Simulation summary

Crystal  Space group  Method  Result
tetragonal AlSi4C4N  No. 82  r2SCANh  unit-cell volume 206.6 Å³; number of atoms in the cell 20; volume per atom 10.33 Å³
monoclinic AlYLi2SeS3  No. 6  PET-OMat-S+D3(BJ) (machine-learned potential)  unit-cell volume 144.7 Å³; number of atoms in the cell 8
monoclinic FeRb2I4  No. 4  r2SCAN+U+rVV10  unit-cell volume (Z = 2) 601.3 Å³; volume per atom 42.95 Å³
ZnTiTeO6  Cm  MACE-MPA-0 (machine-learned potential)  unit-cell volume (18 atoms) 221.4 Å³; volume per atom 12.30 Å³
monoclinic NiMnPd2O4  No. 10  SevenNet-0 (machine-learned potential)  unit-cell volume 96.21 Å³; number of atoms in the cell 8; volume per atom 12.03 Å³
tetragonal MgRuY2  No. 123  revTPSS  unit-cell volume 94.83 Å³; number of atoms in the cell 4
ZrRuFeSn  F-43m  SevenNet-l3i5 (machine-learned potential)  unit-cell volume 263.2 Å³; number of formula units Z 4
tetragonal BiY2O2  No. 139  LDA  unit-cell volume (10 atoms) 190.0 Å³; volume per atom 19.00 Å³
hexagonal VNbTa2N4  No. 187  r2SCAN  unit-cell volume (Z = 1) 82.29 Å³
cubic RuMoNb2  No. 225  LDA  unit-cell volume (Z = 4) 247.4 Å³
Y4Al2O9  P21/c  r2SCAN  unit-cell volume (60 atoms) 814.8 Å³
monoclinic LiK2BO3  No. 12  r2SCAN  unit-cell volume (Z = 4) 454.4 Å³
orthorhombic PtFrH  No. 63  r2SCAN  unit-cell volume 328.0 Å³; number of atoms in the cell 12
α-quartz silica  -  r2SCAN  unit-cell volume 113.2 Å³; number of atoms in the cell 9
rhombohedral BiScSr2O6  No. 148  MACE-MPA-0 (machine-learned potential)  unit-cell volume (hexagonal axes) 430.3 Å³; number of formula units Z 3
tetragonal ZrRbFr2OF5  No. 107  r2SCAN  unit-cell volume 436.8 Å³; number of formula units Z 2
ScHf3S6  C2/m  r2SCAN  unit-cell volume (Z = 2) 400.4 Å³
tetragonal Zn2Ru2YC  No. 123  r2SCAN+SOC  unit-cell volume 89.73 Å³; number of formula units Z 1
sphalerite zinc selenide  -  rSCAN  unit-cell volume 180.5 Å³; number of formula units Z 4
ilmenite-type VCuO3  No. 148  r2SCAN+U+rVV10  unit-cell volume (hexagonal axes, Z = 6) 298.8 Å³
L12 InNi3  -  LDA  unit-cell volume 48.41 Å³; number of formula units Z 1
orthorhombic PbNb3C  No. 63  PBEsol  unit-cell volume (20 atoms) 331.1 Å³
rhombohedral Al2ScYN4  No. 160  r2SCAN+SOC  unit-cell volume (hexagonal axes) 254.5 Å³; number of atoms in the cell 24
triclinic TaTiSbO6  No. 2  r2SCAN  unit-cell volume 221.0 Å³; number of atoms in the cell 18; volume per atom 12.28 Å³